Simulation summary

We ran r²SCAN with HSE06 band edges on a F dopant on an O site in rhombohedral Mg3TeO6 [R3] (on the 9b lattice site at 0.05, 0.37, 0.28) and found that its emission FWHM at 300 K for hole capture in charge state 0 is 0.82 eV.

We ran r²SCAN+rVV10 on a dilute solid solution of barium in tetragonal In4As3Se [I-42m] (remark: it replaces In; with a chemical potential of -0.58 eV for the replaced atom) and found that its heat of solution with respect to the pure elemental solute is -2.52 eV.

We ran dielectric-dependent PBE0 on a Sc2O3/4H-SiC gate stack (remark: a learned potential made the glass) and found that its calculated gate dielectric bandgap is 5.78 eV.

We ran r²SCAN+U on trigonal LiAgNpCl6 [P-31c] and found that its site-resolved magnetic moment (Np) is 2.89 Bohr magnetons.